Calculated properties

Calculations on NiCo2Mn3 in P-3m1, no. 164 with SevenNet-0 (machine-learned potential) yield a volume of the conventional unit cell (Z = 1) of 74.20 Å³ and a volume per atom of 12.37 Å³.
With GGA-PBE, we obtain for Tl4Ni6B in P63/mmc, no. 194 a volume of the conventional unit cell of 345.6 Å³ and a number of atoms in the cell of 22.
Calculations on Sn6S5Se in P-3m1, no. 164 with GGA-PBE yield a volume of the conventional unit cell of 303.2 Å³, a number of atoms in the cell of 12 and a volume per atom of 25.27 Å³.
With r²SCAN, we obtain for Cs3Pt2Ge2Br in Cmcm a volume of the conventional unit cell (32 atoms) of 1197 Å³.
Calculations on Nb3K2Cl9 in C2/m, no. 12 with r2SCAN+rVV10 yield a volume of the conventional unit cell (Z = 4) of 1390 Å³.
With GGA-PBEsol, we obtain for Bi2NaS3F in P21/m, no. 11 a volume of the conventional unit cell of 313.6 Å³, a number of atoms in the cell of 14 and a volume per atom of 22.40 Å³.
With r²SCAN, we obtain for TaTiKO5 in Pnma, no. 62 a volume of the conventional unit cell of 450.2 Å³ and a number of formula units Z of 4.
Calculations on cubic CrN with HSE yield a volume of the conventional unit cell of 71.04 Å³ and a number of formula units Z of 4.
With GGA-PBEsol, we obtain for TaTiSi in I4/mmm, no. 139 a volume of the conventional unit cell (Z = 4) of 194.2 Å³ and a volume per atom of 16.18 Å³.
With r²SCAN, we obtain for FeSi-type CoGe a volume of the conventional unit cell of 95.99 Å³ and a number of atoms in the cell of 8.
With r²SCAN, we obtain for Zn3CdS3Se in Cm, no. 8 a volume of the conventional unit cell of 347.9 Å³ and a number of formula units Z of 2.
Calculations on AlNiPt2Co2 in C2/m, no. 12 with PET-OMat-S (machine-learned potential) yield a volume of the conventional unit cell (Z = 2) of 155.4 Å³ and a volume per atom of 12.95 Å³.